Calculated properties

According to r²SCAN, Ag2ZnSiS2Te2 (Cm, monoclinic) has a unit cell volume of 794.5 Å³ and a number of atoms in the cell of 32.
According to r²SCAN, Ba3Sr4O7 (Immm) has a unit cell volume (Z = 2) of 531.4 Å³ and a volume per atom of 18.98 Å³.
At the r²SCAN level, Y2AgC (R-3m) shows a unit cell volume (hexagonal axes) of 252.8 Å³ and a number of formula units Z of 3.
According to GFN1-xTB (tight binding), B2NAs (P-4m2, tetragonal) has a unit cell volume (Z = 1) of 38.25 Å³.
According to r²SCAN, PbMgAl2Mo3O11 (P63mc) has a unit cell volume (Z = 2) of 396.4 Å³.
According to PBE, TiZr2NbSi4 (Pmm2) has a unit cell volume of 133.5 Å³, a number of formula units Z of 1 and a volume per atom of 16.69 Å³.
According to r²SCAN+rVV10, Cs3KBeSe3 (P31c) has a unit cell volume (16 atoms) of 573.3 Å³.
According to r²SCAN+rVV10, AlSb2S4Cl (C2/m, monoclinic) has a unit cell volume (Z = 2) of 352.5 Å³.
According to r²SCAN+D3(BJ), KGaSe2 (I-42d) has a unit cell volume of 448.7 Å³ and a number of formula units Z of 4.
According to r²SCAN, Be4UN4 (I4/m) has a unit cell volume (18 atoms) of 152.5 Å³ and a volume per atom of 8.470 Å³.
According to r²SCAN, GdPtSn (Pnma) has a unit cell volume (12 atoms) of 266.6 Å³.
At the r²SCAN level, NaLa2TaS2O4 (P1, triclinic) shows a unit cell volume of 181.7 Å³, a number of formula units Z of 1 and a volume per atom of 18.17 Å³.
At the optB88-vdW level, TiTa2NbO8 (Immm, orthorhombic) shows a unit cell volume of 280.5 Å³ and a number of atoms in the cell of 24.
According to LDA, Ta2W3 (R-3m, rhombohedral) has a unit cell volume (hexagonal axes, 15 atoms) of 241.1 Å³.
According to r²SCAN+rVV10, Li3TlHgTe3 (Pmm2, orthorhombic) has a unit cell volume (8 atoms) of 219.8 Å³.
According to r²SCAN+rVV10, SnP2Se6 (R3, rhombohedral) has a unit cell volume (hexagonal axes) of 703.9 Å³ and a number of atoms in the cell of 27.